Simulation summary

compound	symmetry	method	remark	result
Y4HfSi3O14	R-3m	r2SCAN	-	volume of the unit cell (hexagonal axes) 712.7 Å³; number of formula units Z 3
TlAgF4	I41/a	r2SCAN	-	volume of the unit cell (24 atoms) 337.4 Å³; volume per atom 14.06 Å³
HfAuZn2	F-43m	r2SCAN	-	volume of the unit cell (16 atoms) 266.0 Å³; volume per atom 16.62 Å³
RbUTaS6	P312	r²SCAN+rVV10	-	volume of the unit cell (Z = 1) 264.6 Å³; volume per atom 29.40 Å³
ordered GaSb0.5P0.5	P-4m2	r²SCAN+rVV10	-	volume of the unit cell 96.08 Å³; number of atoms in the cell 4
Ag2Ru2O7	Imma	r2SCAN	-	volume of the unit cell (44 atoms) 513.5 Å³; volume per atom 11.67 Å³
Cu4Si	I4/m	HSEsol	-	volume of the unit cell (10 atoms) 115.4 Å³
Nb6CN2	P-31m	r2SCAN	-	volume of the unit cell (9 atoms) 122.9 Å³
WHfMo2S8	P-6m2	GFN1-xTB (tight binding)	doubtful: it relaxed to a cell whose proportions differ from the given one's by over 8%	volume of the unit cell (Z = 1) 221.0 Å³; volume per atom 18.42 Å³
ordered Sn0.5Ge0.5O2	F222	revPBE+D3(BJ)	-	volume of the unit cell 299.9 Å³; number of atoms in the cell 24
Ba2CaCoNb2F14	C2/c	r²SCAN+U	-	volume of the unit cell (80 atoms) 1157 Å³; volume per atom 14.46 Å³
Cu5PdCl12	P-1	r²SCAN+rVV10	-	volume of the unit cell (Z = 1) 389.5 Å³